We ran r2SCAN meta-GGA on Ti2TaAl5 (Pmmm) and found that its mass density is 5.376 g/cm^3, its average nearest-neighbor distance is 2.754 angstrom, its a-axis lattice constant is 3.876 angstrom, its b-axis lattice constant is 4.037 angstrom, its unit-cell parameter c is 8.123 angstrom and its mean Ta-site bond distance (CN = 12) is 2.843 angstrom.
When a-AsTeSe (atomic ratio As:Te:Se = 14:27:59) is calculated with r2SCAN+rVV10, the ρ is 4.790 g/cm^3, the elastic modulus is 15.227 GPa, the average atomic coordination is 2.217 and the bond length averaged over all bonds is 2.519 angstrom.